Ti2CrN in R-3m, No. 166 was studied in PBEsol+DMFT, where its largest lasting moment of a d shell in the paramagnet equals 3.448 μB and its largest instantaneous moment of a d shell equals 3.761 μB.
CoAg2Cu in P4/mmm (on the lattice of CoPt2Cu) was studied in PBEsol+DMFT, where its largest lasting moment of a d shell in the paramagnet equals 1.611 μB and its largest instantaneous moment of a d shell equals 1.833 μB.
FeCr2SnO6 in R3 was studied in PBEsol+DMFT, where its largest lasting moment of a d shell in the paramagnet equals 3.838 μB and its largest instantaneous moment of a d shell equals 3.860 μB.
Within PBEsol+DMFT, VHfS4 in I-4, No. 82 is found to have a largest lasting moment of a d shell in the paramagnet of 1.055 μB, a largest instantaneous moment of a d shell of 1.891 μB and a mass enhancement of the quasiparticles of 1.958.